{"formula": "CaSe (100) [Fm-3m] deposited on Ag2SO4 (001) [Fddd]", "xc": "r²SCAN+rVV10", "work of separation [J/m2]": 0.97, "shortest interfacial contact distance [Å]": 2.28, "interface dipole Δ [eV]": -1.40}
{"formula": "Pd2Si3", "sg": "P63/mmc, no. 194", "xc": "PET-OMat-S (machine-learned potential)", "elastic tensor component C44 [GPa]": 44.38, "VRH Poisson's ratio": 0.379}
{"formula": "Sc4SnN3", "sg": "P63/mmc, no. 194", "xc": "r²SCAN", "mean Bader basin volume V_Bader of Sc [Å³]": 9.7, "mean Bader basin volume V_Bader of Sn [Å³]": 30.0, "mean Bader basin volume V_Bader of N [Å³]": 14.6}
{"formula": "YNiAuZn3", "sg": "R3m, no. 160", "xc": "r²SCAN", "density [g/cm^3]": 9.67, "cohesive energy (E_coh) [eV per atom]": 3.24, "density of states at the Fermi level [per eV per atom]": 0.012}
{"formula": "Ho6MnTe2", "sg": "P-62m, no. 189", "xc": "r²SCAN+rVV10", "remark": "4f levels left out", "Fermi-level density of states g(E_F) in the presence of SOC [per eV per atom]": 0.57}
{"formula": "Immm Sr2PdO3(001) on P4/nmm PbClF(001)", "xc": "r²SCAN+rVV10", "work of separation [J/m2]": 0.50, "shortest interfacial contact distance [Å]": 2.99, "interface dipole Δ [eV]": -0.85}
{"formula": "V4InSnC2", "sg": "P-6m2, no. 187", "xc": "r²SCAN", "average V Bader charge [e]": 1.21, "average In Bader charge [e]": -0.53, "average Sn Bader charge [e]": -0.61, "average C Bader charge [e]": -1.85}
{"formula": "(100)-oriented Hf2Zr2Os2PdPtSb4 surface", "sg": "Pmm2, no. 25", "xc": "r²SCAN", "E_surf [J/m2]": 1.75}
{"formula": "Y3Rh4Sn4", "sg": "Immm, no. 71", "xc": "r²SCAN", "average Y Bader charge [e]": 1.73, "average Rh Bader charge [e]": -1.05, "average Sn Bader charge [e]": -0.24}
{"formula": "La2MgPt3Zn4", "sg": "P-4m2, no. 115", "xc": "r²SCAN", "imaginary part of the interband dielectric function at 3 eV": 11, "imaginary part of the interband dielectric function at 5 eV": 5.4}
{"formula": "Fe2ZnAl", "sg": "I4/mmm, no. 139", "case": "spin-polarized, FM", "xc": "WC", "total magnetic moment per atom [μB/atom]": 1.03}
{"formula": "ZnP", "sg": "Pbca, no. 61", "case": "positive charge carriers (holes)", "xc": "HSE06+SOC", "S (300 K, doping 1e+18 cm⁻³) [μV K⁻¹]": 462, "S (300 K, doping 1e+19 cm⁻³) [μV K⁻¹]": 266, "S (300 K, doping 1e+20 cm⁻³) [μV K⁻¹]": 94, "S (300 K, doping 1e+21 cm⁻³) [μV K⁻¹]": 21}
{"formula": "Bi2CuPaS6", "sg": "R3, no. 146", "xc": "r²SCAN+rVV10", "average volume per atom [A^3/atom]": 25.1}
{"formula": "Li3Ag", "sg": "Cmmm, no. 65", "xc": "PBEsol", "density of states N(E) averaged over approximately E_F ± 0.2 eV [states/eV per atom]": 0.388, "Fermi-surface average of v_F [10⁵ m/s]": 7.316, "ħω_p (directional average) [eV]": 6.702, "mean ρ_0 × λ over crystal directions [10⁻¹⁶ Ω m²]": 9.682}
{"formula": "K2MoI4O14", "sg": "C2/c, no. 15", "xc": "r²SCAN", "K-site V_zz [×10²¹ V/m²]": 1.75, "electric field gradient asymmetry η at the potassium nucleus": 0.76, "magnitude of C_Q(K) [MHz]": 2.55, "maximum potassium nuclear quadrupole resonance (NQR) frequency [MHz]": 1.40, "Mo-site V_zz [×10²¹ V/m²]": 6.26, "electric field gradient asymmetry η at the molybdenum nucleus": 0.62}
{"formula": "Ti2Ru3Ga", "sg": "P4/mmm", "xc": "r²SCAN", "magnitude of C_Q(Ga) [MHz]": 12.0, "maximum gallium nuclear quadrupole resonance (NQR) frequency [MHz]": 5.99}